Within DFT-r2SCAN, Ag$_3$Au$_4$Al$_2$ (C2/m) is found to have a distance to the convex hull of 54 meV per atom, a cohesive energy of 3.45 eV/atom, a N(E$_F$) of 0.23 per eV per atom, a γ$_{bare}$ of 4.86 mJ/(mol K²), a density of 12.7 g/cm3 and a formation energy E$_f$ calculated with spin–orbit coupling (SOC) of -0.184 eV/atom.

Ta$_3$AlB$_8$ (P6/mmm) was studied in PET-OMAD-S (machine-learned potential), where its lowest ω$_{opt}$(Γ) (< 0 if imaginary) equals 72.86 cm⁻¹, its direction-averaged CLTE at 300 K equals 7.869 ×10⁻⁶ K⁻¹, its Grüneisen coefficient at a temperature of 300 K equals 1.812, its isobaric heat capacity at 300 K equals 199.1 J/(mol K) and its third-law entropy at 298.15 K equals 192.2 J/(mol K).

Rb$_2$CdGaSb$_2$ (Ibam) was studied in r²SCAN+rVV10, where its distance to the convex hull equals 26 meV per atom, its cohesive energy equals 2.39 eV/atom, its N(E$_F$) equals 0.11 per eV per atom, its γ$_{bare}$ equals 1.50 mJ/(mol K²), its density equals 4.93 g/cm3 and its formation energy E$_f$ calculated with spin–orbit coupling (SOC) equals -0.454 eV/atom.

Within PBEsol+DMFT, a (100)-oriented slab of SmCoGe (approx. thickness 11 Å, Sn instead of the outermost Ge) is found to have an electronic specific heat coefficient of 4.032 mJ/(mol K²).